Calculated properties

[r²SCAN] orthorhombic Ca3MgPd2 [Immm]: elastic constant (C44) = 22.1 GPa, elastic constant (C55) = 20.5 GPa, elastic constant (C66) = 28.3 GPa